Calculated properties

formula; space group; functional; result
indium aluminum arsenide In2Al3As5; Cm; PET-MAD-S 1.6 (machine-learned potential); "conventional cell volume 499.3 Å³; number of formula units Z 2; volume per atom 24.96 Å³"
Rh2In2Sn intermetallic; P2_1/m; r2SCAN meta-GGA; "unit cell volume 191.6 Å³; number of atoms in the cell 10"
Ca2InS2Br3; C2/m; r2SCAN meta-GGA; "conventional cell volume 997.8 Å³; number of formula units Z 4"
zirconium nitride (ZrN); P-6m2; PET-OMAD-S (machine-learned potential); "unit cell volume 24.10 Å³; number of formula units Z 1"
ZnSnS2; R-3m; PET-OMat-S (machine-learned potential); volume of the unit cell (hexagonal axes, Z = 3) 247.5 Å³
lithium calcium molybdenum chloride Li2CaMoCl8; P-1; r2SCAN+U+rVV10; volume of the conventional unit cell (Z = 1) 286.6 Å³
TiTaMo6 intermetallic; P4/mmm; GGA-PBE; "unit-cell volume (Z = 1) 128.3 Å³; volume per atom 16.04 Å³"
ordered AlP0.25As0.5Sb0.25; R3m; SOGGA; "cell volume V (hexagonal axes) 565.9 Å³; number of atoms in the cell 24; volume per atom 23.58 Å³"
cesium gold zinc telluride CsAuZnTe2; Cmme; GGA-PBEsol; "unit cell volume 666.5 Å³; number of formula units Z 4"
Ge4S5Te3; P3m1; DFT-LDA; "unit cell volume 255.7 Å³; number of formula units Z 1"
cubic titanium disulfide; -; GFN1-xTB (tight binding); "unit cell volume (48 atoms) 900.6 Å³; volume per atom 18.76 Å³"
Ca2Mg(CO3)3; P31c; r2SCAN meta-GGA; cell volume (Z = 2) 337.2 Å³